Simulation summary

Zn₄AgBa₅ in P4/mmm
functional: GAM
volume of the unit cell: 378.8 Å³
number of atoms in the cell: 10